Calculated properties

1. LuInRb2S4 in P2/m: DFT-r2SCAN (remark: without LO-TO splitting) top zone-centre optical mode 290 cm⁻¹